Formula  Space group  Functional  Result
Pb2Sn2Se3Te  Pmmm  LDA  cell volume V 220.5 Å³; number of formula units Z 1
Hf2In  P6_3/mmc  r2SCAN  cell volume V (6 atoms) 135.7 Å³
Pd6In3HfGa2  Cmmm  r2SCAN+SOC  volume of the conventional unit cell (Z = 2) 398.2 Å³; volume per atom 16.59 Å³
Li2LaScTe4  P2/m  r2SCAN  volume of the unit cell 233.8 Å³; number of formula units Z 1
CsRbCa2F6  Fm-3m  r2SCAN0  unit cell volume 715.2 Å³; number of formula units Z 4
AgHg2InTe4  I-42m  r2SCANh  cell volume V 552.5 Å³; number of atoms in the cell 16; volume per atom 34.53 Å³
Rb3ScCl6  Fm-3m  r2SCAN+rVV10  unit-cell volume 1320 Å³; number of atoms in the cell 40; volume per atom 33.00 Å³
Ba2SrCa  R3m  SevenNet-l3i5 (machine-learned potential)  volume of the unit cell (hexagonal axes) 675.4 Å³; number of formula units Z 3
Li2HgSiSSe3  Cm  HSE06  conventional cell volume 369.1 Å³; number of formula units Z 2
SrPbO2  P21/m  r2SCAN+rVV10  conventional cell volume 153.8 Å³; number of formula units Z 2
FePdB  Cm  PBE  volume of the conventional unit cell (Z = 8) 257.6 Å³
YRhCuSi2  I-4m2  MS2  volume of the unit cell 159.2 Å³; number of atoms in the cell 10